Ti6CN in P-31c
functional: DFT (r2SCAN)
total spin moment: 0.00 μB per formula unit